DFT results

According to revTPSS, AlN has a unit cell volume of 42.03 Å³ and a number of atoms in the cell of 4.